DFT results

Within r2SCAN+rVV10, Y₈CAs₃Te₄ (R3̄m) is found to have an intraband plasma frequency of 3.31 eV, an rms Fermi velocity ⟨v_F²⟩^(1/2) of 5.50 ×10⁵ m/s, a product of resistivity and mean free path of 25.7 ×10⁻¹⁶ Ω m², a ħω_p,min of 2.60 eV, a highest plasma frequency ω_p in any direction of 3.62 eV and a figure of merit ρλ along the optimal transport axis of 21.7 ×10⁻¹⁶ Ω m².
Within Meep, on r2SCAN, Ta4GeTe (P4/nmm) is found to have a dense-line contrast of the mask of 92.7 % and a mask-induced best-focus difference between two pitches of 8.1 nm.
Within DFT (r2SCAN), BaInGaF₆ (P3m1) is found to have a barium phonon band centre of 83 cm-1, an indium phonon band centre of 70 cm-1, a gallium phonon band centre of 254 cm-1 and a fluorine phonon band centre of 261 cm-1.
amorphous Ge49As11Se31Te9 was studied in r2SCAN+rVV10 (remark: a learned potential made the glass), where its density equals 4.965 g/cm³, its tensile modulus equals 35.835 GPa, its CN_avg equals 3.110, its bond length averaged over all bonds equals 2.504 Å and its formation energy equals -0.026 eV per atom.
Holes in AuInS2 (P63/mmc) was studied in r2SCAN + spin-orbit coupling (remark: The undoped crystal's own electrons and holes change the coefficient by 10 μV/K or more up to 10¹⁸ per cm³ at 900 K, and the second set's often at heavier doping and lower temperature too. Those values hang on the gap, and on giving electrons and holes the same relaxation time. r2SCAN usually makes a gap too narrow. HSE06 gives these bands a gap of 1.82 eV), where its peak τ-scaled power factor σS²/τ at 300 K equals 40 ×10¹⁰ W/(m K² s), its peak τ-scaled power factor σS²/τ at 600 K equals 78 ×10¹⁰ W/(m K² s) and its peak τ-scaled power factor σS²/τ at 900 K equals 110 ×10¹⁰ W/(m K² s).
Within r2SCAN+U, BaV₆O₁₁ (Cmcm) is found to have a V_zz(Ba) of -7.07 ×10²¹ V/m², a η of the EFG at Ba of 0.28, an absolute value of eQV_zz/h at the barium nucleus of 40.4 MHz and a highest-frequency Ba NQR line of 20.4 MHz.
A V(Au)⁰ center (site 2 of 3) in Hf₃Au₅ (P4/mmm) (32-atom cell, Au-rich) was studied in DFT (r2SCAN), where its defect formation energy equals 1.62 eV.
Li₂BaMg(PO₄)₂ (P3̄) was studied in DFT (r2SCAN), where its B_0 equals 94 GPa.
Within DFT (r2SCAN), Mg₂Pt₂Zn₃ (C2/m) is found to have an average Bader volume of Mg of 5.5 Å³, an average Bader volume of Pt of 26.6 Å³ and an average Bader volume of Zn of 13.7 Å³.
Within SevenNet-0 (machine-learned potential), Ca₅Pt₄ (C2/m) (+0.75% biaxial strain in the (001) plane) is found to have a total energy per atom referenced to zero strain of 0.469 meV/atom and an average in-plane stress (tensile positive) of 0.424 GPa.
Gd₅Si₄ (Pnma) was studied in DFT (r2SCAN), where its resistivity–mean free path product along the worst axis equals 85.2 ×10⁻¹⁶ Ω m² and its spin polarization of the current equals 100 %.
Within rVV10, TlGaSSe (P63mc) (+3.6% biaxial strain in the (0001) plane, other dimensions held) is found to have a minimum optical phonon frequency ω_min at the Γ point (imaginary modes negative) of 13.28 cm-1.
Within WC, ordered Mg₀.₂₅Cd₀.₇₅Se₀.₇₅S₀.₂₅ (R3m) (remark: doubtful: it includes the strain energy of another functional's geometry) is found to have an energy relative to the composition-weighted average of MgCd₃S₄ and MgCd₃Se₄ in their P4̄3m forms of 4.166 meV/atom.
Within r2SCAN, for the best-conducting or the mean polarisation, Ta₅GeB₂ (I4/mcm) (remark: above a zero of ε1 at 0.64 eV that is too damped to count) is found to have a lowest plasmon energy ħω_p (highest-conductivity or averaged polarization) of 22.44 eV.
CaPtCu (Imma) was studied in DFT (r2SCAN), where its B_0 equals 112 GPa.
F on S's site in Na2Ba2UO2S4 (P-1) (site 2i at 0.32 0.66 0.82) was studied in r2SCAN with HSE06 band edges, where its (+1/0) CTL above the VBM equals 1.31 eV and its (+1/0) CTL below the CBM equals 1.24 eV.